Compound; Symmetry; Theory; K_0 [GPa]
RbKTe2; P-62m, #189; r²SCAN+rVV10; 15
SrBiFeTiO6; R3, #146; r²SCAN+U; 122